Calculations on In2Sr4Zn (#166) with DFT-r2SCAN yield a formation energy relative to the convex hull of 65 meV/atom, an E_coh per atom of 2.27 eV/atom, an electronic density of states at the Fermi level N(E_F) of 0.79 per eV per atom, a Sommerfeld parameter γ from the bare DOS at E_F of 12.95 mJ/(mol K²) and a density ρ of 4.11 g cm⁻³.